Calculated properties

When NaPd3H (Amm2, #38) is calculated with r2SCAN, from the Fermi surface, the mean intraband plasma frequency is 4.55 eV.